[r2SCAN meta-GGA] TiNbAlN (space group P-6m2, No. 187), neutral niobium-on-aluminum antisite defect (next to 6 Al and 6 Nb), supercell of 32 atoms: displacement d_max of the most displaced host atom = 0.060 Å
[r2SCAN meta-GGA] Sr2Pt3Sn (space group R-3m, No. 166), neutral platinum self-interstitial, supercell of 24 atoms: displacement d_max of the most displaced host atom = 1.107 Å